Simulation summary

## LiAg2Cd [Fm-3m]
PET-OMAD-S (machine-learned potential) results
unit cell volume (Z = 4): 270.5 Å³